When inverse trirutile Cr2WO6 (space group P42/mnm) is calculated with r²SCAN+U, the degree of spin polarisation of a current flowing in the best direction is 0.00 %, the largest altermagnetic band splitting is 0.00 eV, the average altermagnetic spin splitting is 0.000 eV and the E(lowest non-altermagnetic order) − E(lowest altermagnetic order) is -15.1 meV per magnetic atom.

When GdGaO3 (space group No. 62) is calculated with r²SCAN (remark: not an altermagnet), the degree of spin polarisation of a current flowing in the best direction is 0.00 %, the largest altermagnetic band splitting is 0.00 eV and the average altermagnetic spin splitting is 0.000 eV.